With r2SCAN shifted to the HSE06 gap, we obtain for RbBeVO4 (No. 33) an onset of direct absorption at 1 per μm of 5.16 eV, a computed onset above band gap of 0.05 eV, an onset of direct absorption at 10 per μm of 5.32 eV, a direct absorption at 589 nm of 0.00 per μm and an efficiency of an ideal solar cell 0.5 μm thick by direct absorption of 0.0 %.

Calculations on farringtonite tribasic magnesium phosphate with r2SCAN shifted to the HSE06 gap yield an onset of direct absorption at 1 per μm of 7.98 eV, a computed onset above band gap of 0.86 eV, an onset of direct absorption at 10 per μm of 8.80 eV, a direct absorption at 589 nm of 0.00 per μm and an efficiency of an ideal solar cell 0.5 μm thick by direct absorption of 0.0 %.

With r2SCAN+rVV10 shifted to the HSE06 gap, we obtain for C8H6Br4 (No. 2) an onset of direct absorption at 1 per μm of 4.31 eV, a computed onset above band gap of 0.11 eV, an onset of direct absorption at 10 per μm of 4.40 eV, a direct absorption at 589 nm of 0.00 per μm and an efficiency of an ideal solar cell 0.5 μm thick by direct absorption of 0.0 %.

Calculations on Sn2(SO4)3 (No. 2) with r2SCAN shifted to the HSE06 gap yield an onset of direct absorption at 1 per μm of 4.88 eV, a computed onset above band gap of 0.22 eV, a direct absorption at 589 nm of 0.00 per μm and an efficiency of an ideal solar cell 0.5 μm thick by direct absorption of 0.0 %.

With r2SCAN+rVV10 shifted to the HSE06 gap, we obtain for TlHgScBr6 (No. 149) an onset of direct absorption at 1 per μm of 2.90 eV, a computed onset above band gap of 0.21 eV, an onset of direct absorption at 10 per μm of 3.76 eV, a direct absorption at 589 nm of 0.00 per μm and an efficiency of an ideal solar cell 0.5 μm thick by direct absorption of 5.2 %.

With r2SCAN+U shifted to the HSE06 gap, we obtain for InCrTeO6 (No. 163) an onset of direct absorption at 1 per μm of 3.95 eV, a computed onset above band gap of 0.99 eV, an onset of direct absorption at 10 per μm of 4.83 eV, a direct absorption at 589 nm of 0.00 per μm and an efficiency of an ideal solar cell 0.5 μm thick by direct absorption of 0.6 %.

Calculations on Rb2UO2F4 (No. 12) with r2SCAN shifted to the HSE06 gap yield an onset of direct absorption at 1 per μm of 6.12 eV, a computed onset above band gap of 1.12 eV, an onset of direct absorption at 10 per μm of 6.49 eV, a direct absorption at 589 nm of 0.00 per μm and an efficiency of an ideal solar cell 0.5 μm thick by direct absorption of 0.0 %.

With r2SCAN+U+rVV10 shifted to the HSE06 gap, we obtain for RbFeCl4 (Pnma) an onset of direct absorption at 1 per μm of 3.77 eV, a computed onset above band gap of 0.07 eV, an onset of direct absorption at 10 per μm of 3.91 eV, a direct absorption at 589 nm of 0.00 per μm and an efficiency of an ideal solar cell 0.5 μm thick by direct absorption of 0.4 %.